Calculated properties

- Al3Ag (No. 221): DFT (PBEsol) lowest zone-center optical phonon frequency (negative if imaginary) 97.42 cm^-1, orientation-averaged linear thermal expansion coefficient αL(300 K) 22.27 ppm/°C, mode-averaged Grüneisen parameter at T = 300 K 2.562, heat capacity Cp at 300 K 99.24 J/(mol K), entropy at 298.15 K 139.12 J/(mol K)